DFT results

Formula; Space group; System; Method; Remark; Harmonic mean of the directional hole effective masses [m_0]
orthorhombic BaSrPb₄O₆; Amm2; -; rSCAN; -; 0.512
orthorhombic Sn₂F₃Br; Cmcm; -; r2SCAN meta-GGA; -; 0.797
monoclinic TCNE; P2₁/c; (010) in-plane biaxial strain of +1.6%; GLLB-SC; doubtful; 2.700
orthorhombic PbZn₃SSe₃; Pmm2; uniaxial strain ε = +1% along [010]; r2SCAN meta-GGA; doubtful; 0.482